At the r2SCAN meta-GGA level, MgHg3SeTe3 in R3m shows a cell volume V (hexagonal axes, 24 atoms) of 805.4 Å³. According to vdW-DF-cx, boron nitride in Fmm2, no. 42 has a cell volume V (8 atoms) of 69.42 Å³. At the r2SCAN meta-GGA level, Ca8Ag2Al in C2/m shows a cell volume V (Z = 2) of 727.1 Å³ and a volume per atom of 33.05 Å³. At the DFT (PBEsol) level, intermetallic CdIn in Pm-3m, no. 221 shows a cell volume V of 47.92 Å³ and a number of formula units Z of 1. At the r2SCAN meta-GGA level, Hf5Sn3 in P63/mcm shows a cell volume V (Z = 2) of 349.3 Å³ and a volume per atom of 21.83 Å³. At the r2SCAN meta-GGA level, LaAuSiH in P-3m1, no. 164 shows a cell volume V of 140.8 Å³ and a number of formula units Z of 2. According to PET-OMat-S (machine-learned potential), the copper scandium sulfide CuScS2 in P-4m2, no. 115 has a cell volume V (4 atoms) of 84.60 Å³. According to r²SCAN+rVV10, C14H14AgN5O3 in P2/c, no. 13 has a cell volume V of 726.7 Å³ and a number of atoms in the cell of 74. At the r²SCAN+rVV10 level, PtO2F2 in P-1 shows a cell volume V of 124.8 Å³, a number of atoms in the cell of 10 and a volume per atom of 12.48 Å³. According to PET-OMAD-S (machine-learned potential), the gallium aluminum phosphide GaAlP2 in P-4m2, no. 115 has a cell volume V of 81.18 Å³ and a number of formula units Z of 1. According to r2SCAN meta-GGA, the copper magnesium gallium sulfide CuMg2GaS4 in I-42m, no. 121 has a cell volume V (16 atoms) of 329.6 Å³. At the MACE-MPA-0 (machine-learned potential) level, Heusler TiRu2Al shows a cell volume V of 228.0 Å³, a number of atoms in the cell of 16 and a volume per atom of 14.25 Å³.